{"compound": "rhombohedral MgGa2Te4", "space_group": "R-3m", "method": "r2SCAN+rVV10", "density [g/cm³]": 5.24, "energy above competing phases [meV/atom]": 24, "cohesive energy [eV/atom]": 3.10}
{"compound": "triclinic CuS2Cl6", "space_group": "P-1", "method": "r2SCAN+rVV10", "volume [Å³ per atom]": 23.7}
{"compound": "monoclinic Ca2V2O7 (calcium pyrovanadate)", "space_group": "C2/m", "method": "r2SCAN", "remark": "doubtful", "electron effective mass [electron masses]": 2.07}
{"compound": "cubic ScPdZnIn", "space_group": "F-43m", "method": "r2SCAN", "interband ε2 (3 eV)": 11, "interband ε2 (5 eV)": 10}
{"compound": "monoclinic NaAgGa2S2Te2", "space_group": "C2", "method": "r2SCAN+D3(BJ)-ATM", "calculated smallest direct gap [eV]": 1.849}
{"compound": "tetragonal Cd5In2Se8", "space_group": "I-4m2", "method": "r2SCAN+rVV10", "density [g/cm³]": 5.54, "energy above competing phases [meV/atom]": 11, "cohesive energy [eV/atom]": 2.95}
{"compound": "hexagonal Sr5In6", "space_group": "P-6m2", "method": "r2SCAN", "states at the Fermi level [per eV per atom]": 0.46}
{"compound": "orthorhombic Ba2FeInO5", "space_group": "Imma", "method": "r2SCAN+U", "bulk modulus [GPa]": 108}
{"compound": "Li2ZnSi", "space_group": "P63/mmc", "method": "r2SCAN", "elastic constant (C11) [GPa]": 158, "elastic constant (C12) [GPa]": 28.0, "elastic constant (C13) [GPa]": 6.5, "elastic constant (C33) [GPa]": 79.3, "elastic constant (C44) [GPa]": 31.3}
{"compound": "hexagonal Sc10Ge3Te3", "space_group": "P-62m", "method": "r2SCAN", "site moments (Ge) [μB]": -0.04}
{"compound": "MgNi4O8", "space_group": "R-3m", "system": "at 600 K", "method": "r2SCAN+U", "median free path (heat carriers) [nm]": 28, "median speed (heat carriers) [km/s]": 4.5, "median lifetime (heat carriers) [ps]": 5.3}
{"compound": "monoclinic Sr5Ni2Zn5", "space_group": "C2/m", "method": "r2SCAN", "colour CIELAB (L*)": 81, "colour CIELAB (a*)": 0.00, "colour CIELAB (b*)": 1, "colour CIELAB (C*)": 1}
{"compound": "triclinic MnTaO4", "space_group": "P-1", "method": "r2SCAN+U", "isochoric specific heat at 298 K [J/(g K)]": 0.371}
{"compound": "monoclinic Cu2HgSnTe2Se2", "space_group": "C2", "method": "r2SCAN+rVV10", "remark": "without LO-TO splitting", "highest zone-center phonon [cm⁻¹]": 219}
{"compound": "Ca2TaN3", "space_group": "C2/c", "method": "G0W0+BSE", "refractive index at 589 nm with excitons": 2.583}
{"compound": "orthorhombic Ca6GaSi2", "space_group": "Immm", "method": "r2SCAN", "magnetic moment [μB per atom]": 0.17}
{"compound": "hexagonal W3Co2Al3", "space_group": "P-62m", "system": "(11-20) in-plane biaxial strain of -1.2%", "method": "MACE-MPA-0 (machine-learned potential)", "energy relative to the unstrained cell [meV/atom]": 2.561, "mean in-plane stress, positive in tension [GPa]": -2.341}
{"compound": "monoclinic Ag3Ga(PO4)2", "space_group": "C2/m", "method": "r2SCAN", "electrons per atom (filled shells, Ag 4d)": 9.9, "band centre from the valence band top (filled shells, Ag 4d) [eV]": -1.86, "electrons per atom (filled shells, Ga 4s)": 0.5, "band centre from the valence band top (filled shells, Ga 4s) [eV]": -8.47, "electrons per atom (filled shells, Ga 4p)": 0.8, "band centre from the valence band top (filled shells, Ga 4p) [eV]": -6.31}
{"compound": "tetragonal Fe2Co", "space_group": "I4/mmm", "system": "(110) slab, 5.9-Å-thick slab", "method": "HSE12s", "remark": "doubtful: the cells may be in different spin or electronic states, so their differences needn't come from the stated change", "work function [eV]": 4.54}
{"compound": "monoclinic KLiZn3O4", "space_group": "Cm", "method": "r2SCAN", "lattice constant a [Å]": 11.52, "lattice constant b [Å]": 3.321, "lattice constant c [Å]": 8.101, "density [g/cm³]": 4.593, "mean distance to the nearest neighbour [Å]": 2.028, "β of the conventional cell [°]": 134.4}
{"compound": "monoclinic Ba2AlSi", "space_group": "P2_1/m", "method": "r2SCAN", "formation energy [eV per atom]": -0.39}
{"compound": "zinc blende boron phosphide", "system": "(111) in-plane biaxial strain of -3.6%", "method": "GFN1-xTB (tight binding)", "energy relative to the unstrained cell [meV/atom]": 43.52, "mean in-plane stress, positive in tension [GPa]": -17.28}
{"compound": "PtGe2 on CdSe(0001)", "method": "r2SCAN with HSE06 band edges", "remark": "this method failed a lab check: a barrier's change between two contacts on one III–V crystal; this method failed a lab check: a barrier's change between two nitrides or other such compounds on Si or Ge", "electron barrier [eV]": 0.41, "hole barrier [eV]": 1.00}
{"compound": "2H delafossite silver indium oxide", "system": "(11-20) slab, AgInO2 termination above AgInO2, from the bulk band edges", "method": "r2SCAN", "surface electron affinity [eV]": 4.45}